First-principles data

the bands' velocities (r2SCAN, with PBEsol's spin-orbit correction) gives ScPd5Sb (P4/mmm) an unscreened plasma frequency (r2SCAN, spin-orbit corrected where applicable) of 3.11 eV.
the bands' velocities (r2SCAN, with PBEsol's spin-orbit correction) gives Hf2NbHgB4 (R-3m) (spin-orbit: if heavy) an unscreened plasma frequency (r2SCAN, spin-orbit corrected where applicable) of 4.38 eV.